First-principles data

When Ca₂Au₃Zn₂ (C2/m) is calculated with DFT (r2SCAN), the nearest neighbours (Zn–Zn) is 2.57 Å, the nearest neighbours (Au–Zn) is 2.64 Å and the nearest neighbours (Ca–Au) is 3.00 Å. When TiTaMo₆ (P4/mmm) is calculated with DFT (r2SCAN), the nearest neighbours (Mo–Mo) is 2.74 Å, the nearest neighbours (Ti–Mo) is 2.74 Å and the nearest neighbours (Ta–Mo) is 2.75 Å. When Ti₅AlTe₂ (I4/mcm) is calculated with DFT (r2SCAN), the nearest neighbours (Al–Al) is 2.62 Å, the nearest neighbours (Ti–Ti) is 2.62 Å, the nearest neighbours (Ti–Al) is 2.73 Å and the nearest neighbours (Ti–Te) is 2.74 Å. When Bi₂ZnF₁₁ (Ibam) is calculated with DFT (r2SCAN), the nearest neighbours (Zn–F) is 1.95 Å and the nearest neighbours (Bi–F) is 2.03 Å. We ran r2SCAN+U on Cu2CrTi3(PO4)6 (R3) and found that its nearest neighbours (P–O) is 1.50 Å, its nearest neighbours (Ti–O) is 1.88 Å, its nearest neighbours (Cr–O) is 1.93 Å and its nearest neighbours (Cu–O) is 2.19 Å. When LaAg2F11 (Ibam) is calculated with DFT (r2SCAN), the nearest neighbours (F–F) is 1.72 Å, the nearest neighbours (Ag–F) is 1.93 Å and the nearest neighbours (La–F) is 2.39 Å. When Ba₂Bi₂Se₅ (P3̄m1) is calculated with r2SCAN+rVV10, the nearest neighbours (Bi–Se) is 2.90 Å and the nearest neighbours (Ba–Se) is 3.22 Å. We ran DFT (r2SCAN) on Mg₅In₅Ga₂ (C2/m) and found that its nearest neighbours (Mg–Ga) is 2.99 Å, its nearest neighbours (In–Ga) is 3.05 Å and its nearest neighbours (Mg–In) is 3.05 Å. When HfMoN (P4/nmm) is calculated with DFT (r2SCAN), the nearest neighbours (Mo–N) is 2.22 Å and the nearest neighbours (Hf–N) is 2.25 Å. We ran r2SCAN+U on KFe₃(HAsO₄)₂(AsO₄)₂ (C2/c) and found that its nearest neighbours (H–O) is 0.98 Å, its nearest neighbours (As–O) is 1.66 Å, its nearest neighbours (Fe–O) is 1.95 Å and its nearest neighbours (K–O) is 2.74 Å. When Ca2PtGa (P21/m) is calculated with DFT (r2SCAN), the nearest neighbours (Pt–Ga) is 2.49 Å, the nearest neighbours (Ca–Pt) is 3.04 Å and the nearest neighbours (Ca–Ga) is 3.08 Å. We ran DFT (r2SCAN) on Er₂Ti₂O₇ pyrochlore and found that its nearest neighbours (Ti–O) is 1.95 Å and its nearest neighbours (Er–O) is 2.17 Å.